Calculated properties

Within r²SCAN+rVV10, hexagonal Ru(10-10) on top of tetragonal PbF4(001) (remark: this method failed a lab check: work of separation) is found to have a work of separation of 3.52 J m-2.
Within r²SCAN, tetragonal uranium diantimonide in P4/nmm is found to have a DOS near EF (about ±0.4 eV) of 1.438 states/eV per atom and a largest local magnetic moment (spin contribution) of 2.207 μ_B. Experimentally, it has an ordered moment of 1.9 μB (ZrSiS type, for U).